First-principles data

compound & symmetry & case & theory & remark & result & measured \\
\hline
monoclinic bismuth magnesium tin oxide Bi2MgSnO6 & P21/c, #14 & - & r²SCAN & - & minimum Sn–O interatomic distance 2.07 Å; minimum Mg–O interatomic distance 2.10 Å; minimum Bi–O interatomic distance 2.24 Å & - \\
La2Pd3ZnP4 & P-4m2 & - & r²SCAN & - & 450 nm reflectance 46 %; 550 nm reflectance 43 %; 633 nm reflectance 41 %; 650 nm reflectance 41 % & - \\
Mg2Zn3Al & R-3m & - & r²SCAN & - & minimum optical phonon frequency ω_min at the Γ point (imaginary modes negative) 76.43 1/cm & - \\
Cu3VS4 (100) on top of cubic BN (110) & - & - & r²SCAN+rVV10 & - & shortest interatomic distance across the interface 1.92 Å & - \\
Mg2MnSnO6 & R3 & - & r²SCAN+U & - & linear pressure coefficient of Eg 30.6 meV/GPa; computed change in band gap per unit volumetric strain -5.77 eV; computed dE_g^dir/d ln V -5.40 eV; normalized volume derivative of the magnetic moment, (V/M)(dM/dV) 0.54; bulk modulus B 189 GPa & - \\
monoclinic CrCl3 & - & - & r²SCAN+U+rVV10 & - & E_form -1.43 eV atom⁻¹ & formation enthalpy -560 kJ/mol (monoclinic) \\
GaAl2Sb3 & C2221 & - & PBEsol & - & minimum optical phonon frequency ω_min at the Γ point (imaginary modes negative) 52.11 1/cm; lattice thermal conductivity (κxx + κyy + κzz)/3 at 300 K 30.76 W/m·K; lattice thermal conductivity (κxx + κyy + κzz)/3 at 300 K with one isotope per element 31.32 W/m·K & - \\
rhombohedral potassium gallium neptunium chloride K2GaNpCl6 & R3, #146 & - & r²SCAN+U & - & Np magnetic moment 3.70 μ_B & - \\
trigonal gallium scandium indium nitride GaSc4InN6 & P3m1, #156 & - & r²SCAN & doubtful & κL along the c axis at 300 K 5.173 W/m·K & - \\
Ac (100) on top of Ir (100) & - & - & r²SCAN+rVV10 & - & work of interfacial separation 4.45 J/m²; shortest interatomic distance across the interface 3.04 Å; interfacial contact potential -2.90 eV & - \\
MgBeSn2P4 & I-4 & Mg on Sn's site, site 2d at 0 0.5 0.75, in the growth that favours it most & r²SCAN with HSE06 band edges & further charges may be stable & ΔHf (EF = E_VBM + Eg/2) 1.33 eV & - \\
ErPtSn & P-62m & - & r²SCAN & - & Er 5d partial density of states at the Fermi level per eV per Er atom 0.34; Pt 5d partial density of states at the Fermi level per eV per Pt atom 0.14; Sn 5s partial density of states at the Fermi level per eV per Sn atom 0.026; Sn 5p partial density of states at the Fermi level per eV per Sn atom 0.17 & - \\
InSnTe3 & C2/m & - & r²SCAN+rVV10 & - & 450 nm reflectance 50 %; 550 nm reflectance 47 %; 633 nm reflectance 43 %; 650 nm reflectance 43 % & - \\
monoclinic Sr2Ru2Si2C & C2/m, #12 & - & r²SCAN & - & elastic tensor component C11 188 GPa; elastic tensor component C12 49.6 GPa; elastic tensor component C13 23.5 GPa; elastic tensor component C22 173 GPa; elastic tensor component C23 42.7 GPa; elastic tensor component C33 99.7 GPa & - \\
Mn3Ru3Sn2 & P-6m2 & - & r²SCAN & - & E(lowest collinear) − E(noncollinear) 9.4 meV per magnetic atom; energy lowering due to spin noncollinearity with the structure frozen 12.7 meV per magnetic atom; noncoplanar energy gain ΔE vs. the lowest collinear or coplanar spin arrangement 0.0 meV per magnetic atom; stabilization energy of the most stable spin configuration found, collinear or not, relative to the trial's own configuration 9.4 meV per magnetic atom; angle between the closest noncollinear magnetic moments 119 deg; net moment per magnetic atom from an unconstrained noncollinear calculation 0.69 μ_B & - \\
monoclinic Ag2In2SeS3 & C2, #5 & Sr on the Ag site, under the most favorable growth conditions for the defect & r²SCAN+rVV10 with HSE06 band edges & - & defect formation energy at the valence band maximum (q = +1) 0.31 eV; defect formation energy at the valence band maximum (q = 0) 1.64 eV & - \\
tetragonal Ti2MnCoPt2Ga2 & P-4m2, #115 & - & r²SCAN & - & electric field gradient Vzz at Co 0.49 ×10²¹ V/m²; cobalt electric field gradient (EFG) asymmetry parameter 0.00; size of the Co NMR quadrupolar coupling CQ 4.93 MHz; frequency of the uppermost Co NQR line 1.06 MHz & - \\
Cd2NpMoO8 & Cmmm & 237Np Mössbauer spectrum & r²SCAN & - & Np isomer shift δ (vs. NpAl2) -54 mm/s & - \\
orthorhombic Mn-Ga-Al compound MnGaAl3 & Imma, #74 & - & r²SCAN & - & nearest-neighbour Al–Al distance 2.47 Å; minimum Mn–Al interatomic distance 2.48 Å; minimum Mn–Ga interatomic distance 2.49 Å & - \\
orthorhombic Mo-Rh-Pt compound Mo2RhPt5 & Amm2, #38 & - & r²SCAN & - & nearest-neighbour Pt–Pt distance 2.67 Å; minimum Rh–Pt interatomic distance 2.68 Å; minimum Mo–Pt interatomic distance 2.74 Å; minimum Mo–Rh interatomic distance 2.75 Å & - \\
monoclinic CsSbF4 & C2, #5 & with the lattice vectors of CsAsF4 & HSE06 & - & computed direct gap Eg,dir 5.625 eV & - \\
tetragonal calcium copper phosphide CaCu4P2(100) slab & P42/mnm, #136 & terminated by a half layer of Ca, with Cu beneath & r²SCAN & - & isotropic surface stress f (tensile positive) -0.1 N/m & - \\
CuSiP2 & P-4m2 & - & PET-OMat-S (machine-learned potential) & - & minimum optical phonon frequency ω_min at the Γ point (imaginary modes negative) 120.0 1/cm & - \\
monoclinic C7H12Cl6N6O6 & C2, #5 & pressure: 1 GPa & r²SCAN0 & - & computed electronic band gap 6.37 eV & - \\
AlGaN2 (010) [wurtzite (10-10)]/GeS (100) interface & - & - & r²SCAN+rVV10 with HSE06 band edges & - & valence band offset Ev(AlGaN2) − Ev(GeS) -1.61 eV; conduction band offset Ec(AlGaN2) − Ec(GeS) 1.09 eV & - \\
monoclinic ordered InP0.375Sb0.625 & Cm, #8 & Cm ordered phase, 29% dissimilar pairs & HSE06 & - & computed direct gap Eg,dir 0.343 eV & - \\
orthorhombic indium niobium fluoride InNbF5 & Imma, #74 & - & r²SCAN & - & hull distance 73 meV atom⁻¹; E_coh per atom 4.72 eV atom⁻¹; ρ 3.74 g cm⁻³ & - \\
tetragonal cesium zinc tin selenide Cs2ZnSnSe4 & I-42m, #121 & - & r²SCAN+D3(BJ)+SOC & - & mean atomic volume 31.8 Å³/atom & - \\
tetragonal manganese sulfide MnS & I-4m2, #119 & - & LDA (VWN) & - & mh* (harmonic average over directions) 1.052 m0; maximum local spin moment 3.948 μ_B & MnS (α, Fm-3m): ordered moment 5 μB (for Mn, 4.2 K) \\
tetragonal AlCrSbO6 & P42nm, #102 & - & r²SCAN+U shifted to the HSE06 gap & - & computed absorption threshold measured from the band-gap energy 0.19 eV; absorption threshold for vertical transitions at α = 10 μm⁻¹ 2.31 eV; linear absorption coefficient (direct transitions, 589 nm) 0.00 per μm; limiting efficiency of a 0.5-micrometre-thick solar cell based on the direct absorption spectrum 15.7 % & - \\
tetragonal rubidium nickel bromide Rb2NiBr5 & I4mm, #107 & - & PBEsol & - & net spin moment 0.12 μB per atom & - \\
orthorhombic KF·2H2O(100) slab & Pmc21, #26 & terminated by F0.5H2O (out of FH2O), with H beneath, from the bulk band edges & r²SCAN+rVV10 & - & E_vac − E_VBM 7.01 eV & - \\